Calculated properties

Crystal	Space group	System	Method	Remark	Result
YAlO3	Pnma	Mn on Y's site	r2SCAN with HSE06 band edges	-	double acceptor level (2-/-) above Ev 7.13 eV; double acceptor level (2-/-) below Ec 0.23 eV
tetragonal KRbS	No. 131	-	PBEsol	-	elastic modulus C13 11.64 GPa; elastic modulus C33 33.64 GPa; elastic modulus C44 6.85 GPa; ν (Hill average) 0.307; speed of sound (longitudinal, polycrystalline) 3.506 km/s; speed of sound (shear waves, polycrystal) 1.851 km/s
tetragonal VIrGe	No. 111	cell parameters taken from TaIrGe	PBEsol	-	electronic DOS in a window of about ±0.4 eV centered on the Fermi energy 0.528 states/eV per atom; GH 57.36 GPa; E_VRH 147.8 GPa; elastic modulus C11 185.6 GPa; elastic modulus C12 87.14 GPa; elastic modulus C13 82.58 GPa
monoclinic Ti4AsTe5	No. 12	-	r²SCAN	metallic, and in good metals electrons carry most of the heat	ratio of bulk to shear moduli (K/G) 1.47; longitudinal sound velocity vL 4.06 km/s; vt 2.43 km/s; average acoustic velocity 2.69 km/s; Debye characteristic temperature 276 K; κ_min 0.59 W/m·K
double perovskite Y2CoMnO6	-	at a temperature of 300 K	r2SCAN+U	-	frequency below which phonons contribute 50% of κL 69 1/cm; frequency below which phonons contribute 90% of κL 210 1/cm
monoclinic Ag2Au5	No. 15	-	r²SCAN	-	D(EF) with spin-orbit interaction 0.29 per eV per atom
V3RhAu	I4mm	-	r²SCAN	-	density of states at the Fermi energy 0.83 per eV per atom
rhombohedral Ba3W2O9	No. 167	Y_{Ba}	HSE06	-	transition level (-/+) above Ev 3.87 eV; transition level (-/+) below Ec 1.14 eV
FeCoSi	P63/mmc	-	r²SCAN	-	net magnetization 1.09 μB/atom
tetragonal Mg5In8Sn	No. 82	-	r²SCAN	-	unscreened Drude plasma frequency ħω_p 3.82 eV; smallest principal Drude plasma energy ħω_p 3.72 eV; lowest plasmon excitation energy 11.38 eV; plasmonic figure of merit −ε′/ε″ at 633 nm 1.1; solar absorptance at zero transmittance 20 %; luminous transmittance of a 10 nm thick film 14 %
rhombohedral MnIn4SnS8	No. 160	(10-11) surface, outermost layer In, subsurface 4 S	r²SCAN	-	vacuum work function 6.10 eV
rhombohedral Li2Ni3SbO8	No. 148	-	HSE06	-	largest sphere-integrated Ni moment magnitude 0.89 Bohr magnetons